Simulation summary

## layered α-lithium aluminate
DFT-LDA results
cell volume V (hexagonal axes, 12 atoms): 94.74 Å³

## Lu$_{2}$NBi (P4/nmm)
HISS results
cell volume V: 175.2 Å³
number of formula units Z: 2

## TaNb$_{2}$Si$_{2}$ (P4/mbm)
PET-MAD-S 1.6 (machine-learned potential) results
cell volume V: 157.7 Å³
number of atoms in the cell: 10
volume per atom: 15.77 Å³

## FeCo$_{4}$Pd$_{2}$Pt$_{3}$ (Pmm2)
PET-OMat-S (machine-learned potential) results
cell volume V: 135.1 Å³
number of atoms in the cell: 10
volume per atom: 13.51 Å³

## Cd$_{2}$Sc$_{3}$Ag (P4/mmm)
DFT (PBEsol) results
cell volume V: 123.3 Å³
number of atoms in the cell: 6

## ErBiW$_{2}$O$_{9}$ (Pnma)
HSE06 hybrid DFT results
cell volume V (Z = 4): 707.2 Å³

## YCu2Zn5 (Immm)
r2SCAN meta-GGA results
cell volume V (16 atoms): 253.3 Å³

## HgCd$_{3}$ZnTe$_{5}$ (R3m)
r2SCAN meta-GGA results
cell volume V (hexagonal axes): 1018 Å³
number of formula units Z: 3

## CaMn$_{2}$O$_{4}$ (Ama2)
r²SCAN+U+rVV10 results
cell volume V: 299.0 Å³
number of atoms in the cell: 28

## CaTiPb$_{2}$O$_{6}$ (P4mm)
DFT (PBEsol) results
cell volume V: 139.9 Å³
number of formula units Z: 1
volume per atom: 13.99 Å³

## Au$_{4}$NI (I-4m2)
PET-MAD-S 1.6 (machine-learned potential) results
cell volume V (Z = 2): 239.7 Å³

## NiGa$_{2}$Sb$_{3}$ (P2$_{1}$/m)
r²SCAN+rVV10 results
cell volume V: 1097 Å³
number of formula units Z: 8

## fluorite-type PtSn$_{2}$
DFT (PBEsol) results
cell volume V (Z = 4): 267.6 Å³

## Ba3Rh3Cu2IrSn6 (F222)
r2SCAN meta-GGA results
cell volume V: 1465 Å³
number of formula units Z: 4

## CaZn$_{2}$ (Imma)
DFT (PBEsol) results
cell volume V (Z = 4): 241.3 Å³

## In$_{2}$SbBi (I-42d)
vdW-DF2 results
cell volume V (16 atoms): 674.1 Å³